DFT results

According to r2SCAN, SrPdAl3 [I4mm] has a states at the Fermi level per eV per atom of its element (Sr 4d) of 0.45, a states at the Fermi level per eV per atom of its element (Pd 4d) of 0.18 and a states at the Fermi level per eV per atom of its element (Al 3p) of 0.37. At the r2SCAN level, ZrMn6Sn6 [P6/mmm] shows a states at the Fermi level per eV per atom of its element (Zr 4d) of 0.75, a states at the Fermi level per eV per atom of its element (Mn 3d) of 1.07, a states at the Fermi level per eV per atom of its element (Sn 5s) of 0.046 and a states at the Fermi level per eV per atom of its element (Sn 5p) of 0.25. According to r2SCAN, Ti5NbSn2 [I4/mmm] has a states at the Fermi level per eV per atom of its element (Ti 3d) of 0.93, a states at the Fermi level per eV per atom of its element (Nb 4d) of 0.47, a states at the Fermi level per eV per atom of its element (Sn 5s) of 0.010 and a states at the Fermi level per eV per atom of its element (Sn 5p) of 0.25. According to r2SCAN, PrAsS [Pnma] has a states at the Fermi level per eV per atom of its element (Pr 5d) of 0.003, a states at the Fermi level per eV per atom of its element (As 4s) of 0.002, a states at the Fermi level per eV per atom of its element (As 4p) of 0.005 and a states at the Fermi level per eV per atom of its element (S 3p) of 0.001. According to r2SCAN, Sr3InTi2O9 [P-3m1] has a states at the Fermi level per eV per atom of its element (Sr 4d) of 0.029, a states at the Fermi level per eV per atom of its element (In 5s) of 0.00, a states at the Fermi level per eV per atom of its element (In 5p) of 0.010, a states at the Fermi level per eV per atom of its element (Ti 3d) of 0.006 and a states at the Fermi level per eV per atom of its element (O 2p) of 0.50. At the r2SCAN level, Ba3MgIr2O9 [P63/mmc] shows a states at the Fermi level per eV per atom of its element (Ba 5d) of 0.030, a states at the Fermi level per eV per atom of its element (Ir 5d) of 0.66 and a states at the Fermi level per eV per atom of its element (O 2p) of 0.14. At the r2SCAN level, Sr3Pd4Zn4 [Immm] shows a states at the Fermi level per eV per atom of its element (Sr 4d) of 0.43, a states at the Fermi level per eV per atom of its element (Pd 4d) of 0.14 and a states at the Fermi level per eV per atom of its element (Zn 3d) of 0.006. At the r2SCAN level, Ti3FePd12 [P4/mmm] shows a states at the Fermi level per eV per atom of its element (Ti 3d) of 0.19, a states at the Fermi level per eV per atom of its element (Fe 3d) of 0.31 and a states at the Fermi level per eV per atom of its element (Pd 4d) of 0.046.